orthorhombic calcium manganite
functional: Boltzmann equation in r2SCAN
fractional contribution of intermode tunnelling to κph at room temperature from the phonon Boltzmann equation in r2SCAN: 8.25 %
r2SCAN Boltzmann-equation mean phonon linewidth relative to frequency at room temperature: 1.71 %

orthorhombic Cs2Li2HfO4 (Cmce)
functional: Boltzmann equation in r2SCAN
fractional contribution of intermode tunnelling to κph at room temperature from the phonon Boltzmann equation in r2SCAN: 47.00 %
κL,max/κL,min at room temperature (r2SCAN, BTE): 1.37
lowest directional κL at room temperature (r2SCAN, phonon BTE): 0.59 W/m-K
r2SCAN Boltzmann-equation mean phonon linewidth relative to frequency at room temperature: 6.60 %
average κL (r2SCAN, 300 K): 0.67 W/m-K

monoclinic Ca3Si8P14 (P21/c)
functional: Boltzmann equation in r2SCAN
fractional contribution of intermode tunnelling to κph at room temperature from the phonon Boltzmann equation in r2SCAN: 11.74 %
κL,max/κL,min at room temperature (r2SCAN, BTE): 1.69
lowest directional κL at room temperature (r2SCAN, phonon BTE): 2.24 W/m-K
r2SCAN Boltzmann-equation mean phonon linewidth relative to frequency at room temperature: 1.07 %
average κL (r2SCAN, 300 K): 2.93 W/m-K

rhombohedral YNbN2 (R3m)
functional: Boltzmann equation in r2SCAN
fractional contribution of intermode tunnelling to κph at room temperature from the phonon Boltzmann equation in r2SCAN: 0.09 %
κL,max/κL,min at room temperature (r2SCAN, BTE): 1.48
lowest directional κL at room temperature (r2SCAN, phonon BTE): 40.59 W/m-K
r2SCAN Boltzmann-equation mean phonon linewidth relative to frequency at room temperature: 0.42 %
Tr(κL)/3 at room temperature from DFT (r2SCAN) and the Boltzmann transport equation: 53.62 W/m-K

tetragonal In2GeS (I-42d)
functional: Boltzmann equation in r2SCAN+rVV10
fractional contribution of intermode tunnelling to κph at room temperature from the phonon Boltzmann equation in r2SCAN: 1.49 %
κL,max/κL,min at room temperature (r2SCAN, BTE): 1.08
lowest directional κL at room temperature (r2SCAN, phonon BTE): 7.99 W/m-K
r2SCAN Boltzmann-equation mean phonon linewidth relative to frequency at room temperature: 0.88 %
Tr(κL)/3 at room temperature from DFT (r2SCAN) and the Boltzmann transport equation: 8.41 W/m-K

orthorhombic ScGaO3 (Pnma)
functional: Boltzmann equation in r2SCAN
fractional contribution of intermode tunnelling to κph at room temperature from the phonon Boltzmann equation in r2SCAN: 16.56 %
κL,max/κL,min at room temperature (r2SCAN, BTE): 1.12
lowest directional κL at room temperature (r2SCAN, phonon BTE): 4.82 W/m-K
r2SCAN Boltzmann-equation mean phonon linewidth relative to frequency at room temperature: 3.11 %
Tr(κL)/3 at room temperature from DFT (r2SCAN) and the Boltzmann transport equation: 5.07 W/m-K

forsterite (magnesium orthosilicate)
functional: Boltzmann equation in r2SCAN
fractional contribution of intermode tunnelling to κph at room temperature from the phonon Boltzmann equation in r2SCAN: 4.78 %
κL,max/κL,min (r2SCAN, 300 K): 2.14
lattice thermal conductivity along the least conductive direction at room temperature (r2SCAN): 6.54 W/m-K
mean fractional phonon linewidth ⟨Γ/ω⟩ at room temperature from r²SCAN: 1.2 %
Tr(κL)/3 at room temperature from DFT (r2SCAN) and the Boltzmann transport equation: 10.86 W/m-K
lab value: thermal conductivity 3.3 W/(m K) (forsterite, ceramic)

Ga4GeSb2Te (I-42m)
functional: Boltzmann equation in r2SCAN+rVV10
fractional contribution of intermode tunnelling to κph at room temperature from the phonon Boltzmann equation in r2SCAN: 0.82 %
κL,max/κL,min at room temperature (r2SCAN, BTE): 1.14
lowest directional κL at room temperature (r2SCAN, phonon BTE): 12.33 W/m-K
mode-averaged phonon linewidth normalized by frequency at room temperature in r2SCAN with van der Waals corrections: 0.8 %
Tr(κL)/3 at room temperature from DFT (r2SCAN) and the Boltzmann transport equation: 13.46 W/m-K

X2-scandium oxyorthosilicate
functional: Boltzmann equation in r2SCAN
fractional contribution of intermode tunnelling to κph at room temperature from the phonon Boltzmann equation in r2SCAN: 24.14 %
κL,max/κL,min at room temperature (r2SCAN, BTE): 1.22
lattice thermal conductivity along the least conductive direction at room temperature (r2SCAN): 3.29 W/m-K
r2SCAN Boltzmann-equation mean phonon linewidth relative to frequency at room temperature: 2.72 %
Tr(κL)/3 at room temperature from DFT (r2SCAN) and the Boltzmann transport equation: 3.57 W/m-K
lab value: thermal conductivity 7.5 W/(m K) (monoclinic C2/c, single crystal, 303 K, undoped)

monoclinic Mg2Ge2AsP3 (C2)
functional: Boltzmann equation in r2SCAN
fractional contribution of intermode tunnelling to κph at room temperature from the phonon Boltzmann equation in r2SCAN: 0.51 %
κL,max/κL,min at room temperature (r2SCAN, BTE): 1.18
lowest directional κL at room temperature (r2SCAN, phonon BTE): 15.98 W/m-K
r2SCAN Boltzmann-equation mean phonon linewidth relative to frequency at room temperature: 0.72 %
Tr(κL)/3 at room temperature from DFT (r2SCAN) and the Boltzmann transport equation: 17.61 W/m-K
mean phonon thermal conductivity κph at room temperature and 20 nm grain size calculated with the r2SCAN functional: 3.68 W/m-K

Mg2CdO3 (P-3m1)
functional: Boltzmann equation in r2SCAN
fractional contribution of intermode tunnelling to κph at room temperature from the phonon Boltzmann equation in r2SCAN: 3.72 %
κL,max/κL,min (r2SCAN, 300 K): 1.46
lattice thermal conductivity along the least conductive direction at room temperature (r2SCAN): 8.01 W/m-K
mean fractional phonon linewidth ⟨Γ/ω⟩ at room temperature from r²SCAN: 1.9 %
Tr(κL)/3 at room temperature from DFT (r2SCAN) and the Boltzmann transport equation: 10.45 W/m-K

triclinic CdGe2O5 (P-1)
functional: Boltzmann equation in r2SCAN
fractional contribution of intermode tunnelling to κph at room temperature from the phonon Boltzmann equation in r2SCAN: 12.12 %
κL,max/κL,min at room temperature (r2SCAN, BTE): 1.51
lattice thermal conductivity along the least conductive direction at room temperature (r2SCAN): 3.24 W/m-K
r2SCAN Boltzmann-equation mean phonon linewidth relative to frequency at room temperature: 2.33 %
Tr(κL)/3 at room temperature from DFT (r2SCAN) and the Boltzmann transport equation: 3.98 W/m-K

CdC2O4 (P21/c)
functional: Boltzmann equation in r2SCAN
fractional contribution of intermode tunnelling to κph at room temperature from the phonon Boltzmann equation in r2SCAN: 7.20 %
κL,max/κL,min at room temperature (r2SCAN, BTE): 2.64
lowest directional κL at room temperature (r2SCAN, phonon BTE): 2.26 W/m-K
r2SCAN Boltzmann-equation mean phonon linewidth relative to frequency at room temperature: 3.54 %
average κL (r2SCAN, 300 K): 3.51 W/m-K

Sc2TeSe2 (Immm)
functional: Boltzmann equation in r2SCAN+rVV10
fractional contribution of intermode tunnelling to κph at room temperature from the phonon Boltzmann equation in r2SCAN: 2.24 %
κL,max/κL,min at room temperature (r2SCAN, BTE): 1.73
lowest directional κL at room temperature (r2SCAN, phonon BTE): 4.40 W/m-K
r2SCAN Boltzmann-equation mean phonon linewidth relative to frequency at room temperature: 1.84 %
Tr(κL)/3 at room temperature from DFT (r2SCAN) and the Boltzmann transport equation: 6.47 W/m-K

pyrochlore lanthanum stannate
functional: Boltzmann equation in r2SCAN
fractional contribution of intermode tunnelling to κph at room temperature from the phonon Boltzmann equation in r2SCAN: 5.84 %
κL,max/κL,min at room temperature (r2SCAN, BTE): 1.00
lattice thermal conductivity along the least conductive direction at room temperature (r2SCAN): 7.33 W/m-K
r2SCAN Boltzmann-equation mean phonon linewidth relative to frequency at room temperature: 2.06 %
Tr(κL)/3 at room temperature from DFT (r2SCAN) and the Boltzmann transport equation: 7.33 W/m-K

orthorhombic Gd2TiO5
functional: Boltzmann equation in r2SCAN
fractional contribution of intermode tunnelling to κph at room temperature from the phonon Boltzmann equation in r2SCAN: 7.86 %
r2SCAN Boltzmann-equation mean phonon linewidth relative to frequency at room temperature: 2.20 %